Simulation summary

Bi$_3$O$_3$S in #148 by r²SCAN, from the Fermi surface → average plasma frequency 1.75 eV